Computed values

compound, symmetry, method, result
GaAlN2, C2/m, DFT (PBEsol), unit cell volume 141.7 Å³; number of formula units Z 4
tetragonal MoCr₇ intermetallic, I4/mmm, DFT (PBEsol), volume of the unit cell (Z = 2) 187.5 Å³
tetragonal MnCuAl intermetallic, P4/nmm, MACE-MPA-0 (machine-learned potential), unit-cell volume (6 atoms) 72.45 Å³; volume per atom 12.08 Å³
tetragonal Ni₂SnIn intermetallic, P4/mmm, SCAN, unit cell volume (4 atoms) 60.25 Å³
Cs2H6TeO6Cl2, P21/c, r2SCAN meta-GGA, volume of the unit cell (Z = 2) 530.1 Å³
trigonal HfSn₃SSe₇, P3m1, r2SCAN+D3(BJ)-ATM+SOC, cell volume V (12 atoms) 310.3 Å³; volume per atom 25.86 Å³
monoclinic Nb₂Br₅Cl₃, Cm, r2SCAN+D3(BJ)-ATM, cell volume V 555.2 Å³; number of formula units Z 2; volume per atom 27.76 Å³
cubic lutetium gallium nitride Lu₆Ga₂N, Fm3̄m, HSE06 hybrid DFT, volume of the conventional unit cell (36 atoms) 804.7 Å³; volume per atom 22.35 Å³
hexagonal H₄FeNBr₃, P6₃, DFT (PBEsol), cell volume V 288.1 Å³; number of atoms in the cell 18
rhombohedral Ga₃AlPSb₃, R3m, r2SCAN meta-GGA, "unit-cell volume (hexagonal axes, 24 atoms) 643.1 Å³"
Rb2PtTeS, Imm2, r2SCAN+rVV10, unit cell volume 300.9 Å³; number of atoms in the cell 10
monoclinic AgInSn₂ intermetallic, C2/m, AM05, unit cell volume 193.4 Å³; number of formula units Z 2; volume per atom 24.17 Å³
half-Heusler IrMnSb, -, DFT (PBE), cell volume 227.8 Å³; number of atoms in the cell 12; volume per atom 18.98 Å³
CaSiN2, I-42d, MS0, unit cell volume (16 atoms) 193.4 Å³
Hf2WTiC4, R3m, PET-OMat-S (machine-learned potential), "cell volume (hexagonal axes, 24 atoms) 272.7 Å³"
tetragonal HfVRuNi intermetallic, P4mm, SevenNet-l3i5 (machine-learned potential), unit-cell volume 59.48 Å³; number of formula units Z 1; volume per atom 14.87 Å³